{"formula": "IO3", "sg": "#2", "xc": "r2SCAN+D4", "conventional cell volume (16 atoms) [Å³]": 216.8, "volume per atom [Å³]": 13.55}
{"formula": "ordered Zr0.5Ti0.5O2", "sg": "#88", "xc": "r2SCAN+rVV10", "conventional cell volume (24 atoms) [Å³]": 256.1, "volume per atom [Å³]": 10.67}
{"formula": "Sc2NiBi2", "sg": "#160", "xc": "HSE06+D3", "conventional cell volume (hexagonal axes, Z = 6) [Å³]": 646.5, "volume per atom [Å³]": 21.55}
{"formula": "Sc2NiPd", "sg": "P4/mmm", "xc": "PBEsol", "conventional cell volume [Å³]": 260.7, "number of formula units Z": 4}